DFT results

[r²SCAN+rVV10] Ba₂InGaS₅ (Cmc2₁) (remark: without LO-TO splitting): ω_max(Γ) = 389 cm^-1
[r²SCAN with HSE06 band edges] Cd₂GeSiP₄ (I-4), point defect V_Cd, 2c position, (x, y, z) = (0, 0.5, 0.25), growth chemical potentials minimizing the defect's E_form (remark: further charges may be stable): defect formation energy at mid-gap = 1.42 eV
[r2SCAN meta-GGA] Hf₄FeZn₃ (P4/mmm): DOS(EF) (with SOC) = 0.44 per eV per atom, E_coh with spin-orbit coupling = 4.36 eV/atom
[r2SCAN meta-GGA] NbC (niobium carbide) (P6₃/mmc), (10-10)-oriented surface (remark: on (10−10), O next to Nb, H to C): adsorption energy ΔE_ads of H₂O dissociated into neighboring fragments, calculated with r2SCAN = -1.45 eV
[HSE06+SOC] C₇H₇LaN₂O₈ (P-1), conduction electrons (remark: The electrons are so heavy that they may hop rather than move in bands, which the calculation assumes): Seebeck coefficient α for a doping density of 1e+18/cm³ at 900 K = -736 μV/K, Seebeck coefficient α for a doping density of 1e+19/cm³ at 900 K = -538 μV/K, Seebeck coefficient α for a doping density of 1e+20/cm³ at 900 K = -338 μV/K, Seebeck coefficient α for a doping density of 1e+21/cm³ at 900 K = -129 μV/K
[r²SCAN+U and HSE06] calcium-ferrite-type CaCr₂O₄: highest longitudinal-optic (LO) polar mode frequency = 728 cm^-1
[r2SCAN meta-GGA] Hf3Fe2Pd2As4 (Pm): shortest Fe–As distance = 2.44 angstrom, nearest-neighbour spacing d(Fe–Fe) = 2.46 angstrom, shortest Pd–As distance = 2.48 angstrom, shortest Hf–As distance = 2.59 angstrom
[r2SCAN meta-GGA] Ir₂Ga₂Si (P-3m1): shortest Ir–Si distance = 2.47 angstrom, shortest Ir–Ga distance = 2.54 angstrom
[PBEsol+D3(BJ)] Mg2SSe (R-3m), +1% biaxial strain in the (0001) plane, other dimensions held: calculated band gap = 1.95 eV
[r2SCAN meta-GGA] Mg₃In₁₂Sn (P4/mmm): bulk elastic modulus = 45 GPa
[r²SCAN+SOC] CsDyS₂ (R-3m), holes: highest power factor normalised by the relaxation time at 300 K = 7.5 ×10¹⁰ W/(m K² s), highest power factor normalised by the relaxation time at 600 K = 29 ×10¹⁰ W/(m K² s), highest power factor normalised by the relaxation time at 900 K = 50 ×10¹⁰ W/(m K² s)
[r²SCAN+rVV10 and r²SCAN] MoSeS (P-6m2): position of the strongest infrared absorption band = 292 cm^-1, absolute infrared intensity of the most intense band = 47.3 km/mol, total infrared intensity = 72.6 km/mol, highest longitudinal-optic (LO) polar mode frequency = 461 cm^-1
[r2SCAN meta-GGA] 2H-chromium diselenide: Curie–Weiss temperature = -875 K
[r2SCAN meta-GGA] Ni₄B₃/SiGe(110) contact: specific interface energy γi = 0.77 J m-2
[r²SCAN+SOC] AgInSe₂ (silver indium selenide) (R-3m), holes (remark: The undoped crystal's own electrons and holes change the coefficient by 10 μV/K or more up to 10²¹ per cm³ at 300 K, up to 10²¹ at 600 K and up to 10²¹ at 900 K, and the second set's often at heavier doping and lower temperature too. Those values hang on the overlap, and on giving electrons and holes the same relaxation time. r2SCAN can close a real gap. HSE06 gives these bands a gap of 0.15 eV): highest power factor normalised by the relaxation time at 300 K = 46 ×10¹⁰ W/(m K² s), highest power factor normalised by the relaxation time at 600 K = 100 ×10¹⁰ W/(m K² s), highest power factor normalised by the relaxation time at 900 K = 120 ×10¹⁰ W/(m K² s)
[HISS] ZrPtSSe₃ (Pm): calculated band gap = 0.99 eV
[r2SCAN meta-GGA] HfPb₂GeO₈ (Imm2): conduction-band effective mass = 0.20 m_e
[r²SCAN+rVV10] a-Al₀.₃₉Si₀.₃₁Hf₀.₂₁Zr₀.₀₉O₀.₇₂N₀.₇₂ (remark: a learned potential made the glass): 300 K min. thermal conductivity (Cahill-Pohl) = 1.2 W/(m K), high-T Cahill-Watson-Pohl minimum thermal conductivity = 1.5 W/(m K), longitudinal speed of sound = 6.72 km/s, shear wave velocity = 3.67 km/s
[HSE06 hybrid DFT] Pt2AgGa (P4/mmm): calculated band gap = 0.00 eV
[DFT (PBEsol)] Sr₂N₂Cl (C2/c): lowest ω_opt(Γ) (< 0 if imaginary) = 78.04 cm^-1
[r2SCAN meta-GGA] Hf2MnAl3 (P63/mmc): main component Vzz of the EFG tensor at Hf = -2.06 ×10²¹ V/m², asymmetry parameter of the electric field gradient at Hf = 0.95, Hf quadrupolar coupling magnitude = 168 MHz, highest Hf NQR frequency = 32.5 MHz, main component Vzz of the EFG tensor at Mn = 0.90 ×10²¹ V/m², asymmetry parameter of the electric field gradient at Mn = 0.97
[r2SCAN meta-GGA] Mg₂Ru₂SnGe (P4mm): g(EF) = 0.35 per eV per atom
[r2SCAN meta-GGA] Sc₂IrCu (P4/mmm), iridium-193 Mössbauer spectra: δ(Ir) relative to metallic Ir = 1.84 mm/s
[r²SCAN+rVV10] BaLaCu2Sb2 (P-3m1): N_5d(EF) of Ba in states/(eV·Ba atom) = 0.73, N_5d(EF) of La in states/(eV·La atom) = 1.41, N_4f(EF) of La in states/(eV·La atom) = 0.090, N_3d(EF) of Cu in states/(eV·Cu atom) = 0.047, N_5s(EF) of Sb in states/(eV·Sb atom) = 0.003, N_5p(EF) of Sb in states/(eV·Sb atom) = 0.11